First-principles data

| compound | space group | method | remark | result |
|---|---|---|---|---|
| FeS | P-6m2 | DFT (PBEsol) | not the ground state | net moment 2.25 μB/formula unit |
| Hf₂SnS₆ | P-31m, trigonal | DFT (PBE) | - | net magnetic moment 0.00 μB/formula unit |
| α-Tl₂TeO₃ | - | r2SCAN+rVV10 | - | net magnetic moment 0.00 μB per formula unit |
| ScCrB4 | Cmmm | r2SCAN meta-GGA | - | net magnetic moment 0.00 μB per formula unit |
| Sc₂Ge | P4/nmm, tetragonal | r2SCAN meta-GGA | - | magnetic moment per formula unit 0.1 μB |
| Hf₅NiOs₄ | P4/mmm, tetragonal | r2SCAN meta-GGA | - | magnetic moment 0.00 μB/formula unit |
| Co3As4O6F6 | I-43m | PBE+U | another spin order may be lower | magnetic moment 3.00 μB per formula unit |
| Li8TiS6 | P63cm | r2SCAN meta-GGA | - | magnetic moment per formula unit 0.00 μB |
| In2TeS | P3m1 | rev-vdW-DF2 | - | magnetic moment per formula unit 0.00 μB |
| Mo2IrCo2Pt3 | Pmm2 | v2-sregTM | another spin order may be lower | total magnetic moment 4.43 μB/formula unit |
| Nb₃CuFe₂ | P4/mmm, tetragonal | r2SCAN meta-GGA | another spin order may be lower | magnetic moment per formula unit 2.63 μB |
| Mn₃Ge | Cmcm, orthorhombic | r2SCAN meta-GGA | the magnetic order is undecided | net magnetic moment 0.00 μB per formula unit |
| FeNiB | Fmmm, orthorhombic | DFT-LDA | - | total spin moment 1.12 μB per formula unit |
| Ba5AlRu2O11 | Pnma | r2SCAN meta-GGA | - | net magnetic moment 0.00 μB per formula unit |
| Sr₅GeTe₃ | Cmcm, orthorhombic | r2SCAN+rVV10 | - | magnetic moment per formula unit 0.00 μB |
| Re₄Fe₂PtNi₃ | P4mm, tetragonal | r2SCAN meta-GGA | another spin order may be lower | total magnetic moment 5.15 μB/formula unit |
| CsDyZnTe₃ | Cmcm, orthorhombic | r2SCAN meta-GGA | 4f moments left out | magnetic moment per formula unit 0.00 μB |
| Na₃ReN₃ | P2₁/c, monoclinic | r2SCAN meta-GGA | - | magnetic moment 0.00 μB per formula unit |
| (SeOCl₂)₂(Cl₂) | P-1, triclinic | r2SCAN+D4 | - | total spin moment 0.00 μB/formula unit |
| Y2FeCo2 | Immm | r2SCAN meta-GGA | - | M_tot per f.u. 0.00 μB |
| Na₂ReI₆ | P-31m, trigonal | M06-SX | not the ground state | total magnetic moment 1.00 μB per formula unit |
| Ni₈Au | I4/mmm, tetragonal | r2SCAN meta-GGA | - | magnetic moment per formula unit 5.81 μB |
| In₂₄VSi₁₁S₃₆ | P1, triclinic | r2SCAN meta-GGA | the magnetic order is undecided | total spin moment 1.00 μB per formula unit |
| Li₂IrPt | Pmm2, orthorhombic | r2SCAN+rVV10 | - | total spin moment 0.00 μB per formula unit |
| Cr5Te8 | P-3m1 | DFT (PBE) | - | net moment 14.30 μB/formula unit |
| LiNiC2O6 | R-3 | mTASK | another spin order may be lower | total magnetic moment per formula unit 2.98 μB |
| UAsSe | P4/nmm, tetragonal | mBEEF | - | magnetic moment 2.62 μB/formula unit |
| ZnO | F-43m | HSE06+D3 | - | total spin moment 0.00 μB/formula unit |
| SrCuO₂ | Cmcm, orthorhombic | rev-vdW-DF2 | - | magnetic moment 0.00 μB/formula unit |
| LaOs2 | P63/mmc | revPBE | - | total magnetic moment 0.00 μB/formula unit |
| Si₂B₁₁O₁₀S₇ | P-1, triclinic | r2SCAN+rVV10 | - | magnetic moment 0.00 μB per formula unit |
| Ni2(TeO3)Cl2 | P21/m | r2SCAN+U+rVV10 | - | M_tot per f.u. 0.00 μB |